First-principles data

1. NaTlTaF7 [Cmcm]: HSE06 computed least direct gap 6.35 eV
2. MgS2 [Ibam]: HSE06 computed least direct gap 3.49 eV
3. MnSbO4 [Cmmm, no. 65]: r2SCAN+rVV10 computed least direct gap 1.48 eV
4. KLaSiS4 [P21, no. 4]: HSE06 computed least direct gap 3.70 eV